Calculated properties

## Ga₃Mo₂Zn₉ (space group P3̄m1, #164)
DFT-r2SCAN results
plasma energy (a): 4.0 eV
plasma energy (c): 4.4 eV

## Cu₂O₄ScY (space group P3̄m1, #164), -3.6% biaxial strain parallel to (0001), zero out-of-plane strain
B3PW91 results
calculated band gap: 4.14 eV

## MgIn₂S₄ (magnesium indium sulfide) (space group R3̄m, #166)
rev-vdW-DF2 results
bulk modulus: 36 GPa

## (0001) GaMn₆Sn₅Zr surface (space group P6̄m2, #187), top layer a half-occupied layer of Sn, then Sn
DFT-r2SCAN results
outer atoms move out from slab middle (Sn): 0.08 Å

## Nb₃Pd (space group Cmmm, #65)
DFT-PBEsol results
density: 9.59 g/cm³
energy above competing phases: 16 meV/atom
states at Fermi level: 0.81 per eV per atom

## AgBr₆K₂Ni (space group R3̄, #148)
SevenNet-0 (machine-learned potential) results
remark: without LO-TO splitting
top optical phonon: 187 cm⁻¹

## amorphous O-Zr (33.3 at.% Zr, balance O), substitutional rhenium impurity at the zirconium site, site average
DFT-HSE06 results
remark: this method failed its lab check; a learned potential made the glass
transition level above valence band (0/-1): 4.09 eV
transition level below conduction band (0/-1): 1.12 eV

## Gd3CuO6 (space group Amm2)
r²SCAN+U results
shear modulus: 50 GPa
Young's modulus: 133 GPa

## BaSr3Ti4O12 (space group I4mm)
r²SCAN + SOC results
valence spin splitting: 0.00 meV
conduction spin splitting: 0.00 meV

## InGa2Al2 (space group C2/m)
DFT-r2SCAN results
field gradient Vzz (In): -7.76 ×10²¹ V/m²
field gradient's asymmetry (In): 0.85
quadrupole coupling size (In): 145 MHz
highest NQR line (In): 22.7 MHz
field gradient Vzz (Ga): -4.22 ×10²¹ V/m²
field gradient's asymmetry (Ga): 0.59

## SrMgH4 (space group Cmc21), at 300 K
DFT-r2SCAN results
frequency below which heat is carried in 100 nm grains (50%): 87 cm-1
frequency below which heat is carried in 100 nm grains (90%): 353 cm-1

## CuBC4N4 (space group P-43m)
GW (G0W0 from LDA) results
calculated band gap: 5.22 eV

## MgₓZn₁₋ₓV₂O₆ (x = 0.143) (space group C2/m, #12), randomly mixed alloy
DFT-HSE06 results
calculated band gap with spin-orbit coupling: 3.86 eV
calculated least direct gap: 3.90 eV
calculated gap bowing: 0.07 eV

## CaGeLi (space group Pnma, #62)
DFT-r2SCAN results
plasma frequency: 2.87 eV
rms Fermi velocity: 3.44 ×10⁵ m/s
resistivity times mean free path: 21.9 ×10⁻¹⁶ Ω m²
lowest plasma frequency: 2.15 eV
highest plasma frequency: 3.89 eV
resistivity times mean free path along best axis: 12.4 ×10⁻¹⁶ Ω m²

## Na2Tl2PtO6 (space group C2/m)
r²SCAN + SOC results
valence spin splitting: 0.00 meV
valence spin splitting coefficient α: 0.00 eV Å
conduction spin splitting: 0.00 meV
conduction spin splitting coefficient α: 0.00 eV Å

## Rh₅Sc₂Si₂Sn (space group P4/mbm, #127)
DFT-r2SCAN results
states at the Fermi level per eV per atom of its element (Sc 3d): 0.47
states at the Fermi level per eV per atom of its element (Rh 4d): 0.32
states at the Fermi level per eV per atom of its element (Sn 5s): 0.048
states at the Fermi level per eV per atom of its element (Sn 5p): 0.18
states at the Fermi level per eV per atom of its element (Si 3p): 0.14

## Dy2O3 (space group Ia-3), interstitial Cr
r²SCAN with HSE06 band edges results
remark: further charges may be stable
emission width at 300 K (hole capture at charge +2): 0.76 eV

## (112̄0) Pb₃Se₂Te surface (space group P3̄m1, #164), 8.8 Å thick layer
DFT-HSE06 results
calculated smallest direct gap: 1.691 eV

## AgBaGeSr (space group R3m, #160)
DFT-PBEsol results
volume: 37.3 Å³ per atom

## FeO (ferrous oxide) (space group Immm, #71)
r²SCAN+U results
density: 5.84 g/cm³
experimental value: FeO (wüstite, NaCl type, Fm-3m): density 5.7 g/cm³ (iron-deficient Fe1-xO)

## Fd-3m La2Zr2O7(110) on R3m Sb2TeSe2(0001)
r²SCAN+rVV10 with HSE06 band edges results
valence offset (film less substrate): -1.71 eV
conduction offset (film less substrate): 3.33 eV

## BaMgO₆SrTe (space group F4̄3m, #216), electrons as charge carriers
r²SCAN + SOC results
highest power factor over relaxation time (300 K): 2.5 ×10¹⁰ W/(m K² s)
highest power factor over relaxation time (600 K): 7.0 ×10¹⁰ W/(m K² s)
highest power factor over relaxation time (900 K): 13 ×10¹⁰ W/(m K² s)

## CsLiMnTe₂ (space group I4̄m2, #119)
LDA+U+SOC results
remark: not the ground state
largest spin moment on one atom: 4.522 μB
largest orbital moment on one atom, in size: 0.018 μB

## Fe₈Hf₃Sn (space group R3m, #160)
DFT-r2SCAN results
mean Bader charge (Hf): 1.36 e
mean Bader charge (Fe): -0.48 e
mean Bader charge (Sn): -0.22 e